First-principles data

According to DFT (r2SCAN), Ga2Cu2Te3S in C2, no. 5 has a unit cell volume of 398.2 Å³ and a number of formula units Z of 2.
According to DFT-PBEsol, Sn2PbSi in R3m has a cell volume (hexagonal axes, Z = 6) of 772.2 Å³ and a volume per atom of 32.17 Å³.
According to CHGNet 0.3.0 (machine-learned potential), ScInO3 in R3c has a cell volume V (hexagonal axes, Z = 6) of 377.8 Å³.
At the MACE-MPA-0 (machine-learned potential) level, ScCeSi in I4/mmm, no. 139 shows a unit cell volume of 281.9 Å³ and a number of formula units Z of 4.